Simulation summary

formula	symmetry	system	functional	remark	result
europium(II) tetraborate	Pmn21	-	r²SCAN and HSE06	signs depend on the cell's orientation	piezoelectric stress coefficient e15 -0.35 C/m2; piezoelectric stress coefficient e24 -0.10 C/m2; piezoelectric stress coefficient e31 -0.68 C/m2; piezoelectric stress coefficient e32 -0.57 C/m2; piezoelectric stress coefficient e33 -0.05 C/m2
(10-10) Fe2Co2PtNi surface	P-3m1	14.0 Å film	DFT-HSE06	-	theoretical band-gap energy 0.00 eV
Hf10Ge7	P-31m	-	DFT-r2SCAN	-	heat of formation -0.73 eV/atom
Sr2Rh2Zn3	C2/m	-	DFT-r2SCAN	-	Sr-site V_zz -9.31 ×10²¹ V/m²; η_Q(Sr) 0.71; Sr quadrupolar coupling constant C_Q (absolute value) 68.6 MHz; position of the highest-frequency peak in the strontium NQR spectrum 11.0 MHz; Rh-site V_zz 7.32 ×10²¹ V/m²; η_Q(Rh) 0.66
NaZn2InCl6	C2/c	-	r²SCAN+rVV10	-	NN Zn–Cl separation 2.21 Å; NN Na–Cl separation 2.70 Å; NN In–Cl separation 3.01 Å
TbGa2	P6/mmm	-	DFT-r2SCAN	-	unscreened Drude plasma frequency ħω_p 4.83 eV; minimum unscreened ħω_p over polarizations 4.28 eV; lowest plasmon frequency 14.18 eV; solar absorptance at zero transmittance 50 %; daylight transmittance of a 10 nm film 28 %; hyperbolic bandwidth 0.00 eV
AlSiP3	Pnma	V_P, site 8d at 0.11 0.06 0.61, in the growth that favours it most	r²SCAN with HSE06 band edges	-	formation energy with the Fermi level at midgap 2.24 eV
Cs2BaThS4	P2/m	-	r²SCAN+rVV10	-	G-modulus 20.0 GPa; Young's modulus (Y) 50.9 GPa; Poisson ratio 0.27; density ρ 4.69 g/cc; hydrostatic bulk modulus 37.4 GPa; Ranganathan–Ostoja-Starzewski anisotropy index 0.55
HfPt5In	P4/mmm	-	DFT (LDA)	-	G-modulus 90 GPa; Young's modulus (Y) 236 GPa
BaAuP	P213	-	r²SCAN+rVV10	-	theoretical band-gap energy 0.75 eV
YMg2Pd4In	R-3m	-	DFT-r2SCAN	-	Y-site V_zz 1.67 ×10²¹ V/m²; η_Q(Y) 0.00; Mg-site V_zz 0.19 ×10²¹ V/m²; η_Q(Mg) 0.00; Mg quadrupolar coupling constant C_Q (absolute value) 0.923 MHz; position of the highest-frequency peak in the magnesium NQR spectrum 0.277 MHz
Cs3KOs2O8	P-3m1	-	r²SCAN shifted to the HSE06 gap	-	RI (long-wavelength limit) 1.82; electronic dielectric constant 3.31; refractive index at 589 nm 1.89; birefringence in the long-wavelength limit 0.056; Δn at 589 nm 0.057; direct absorption onset at α = 1 μm⁻¹ 2.55 eV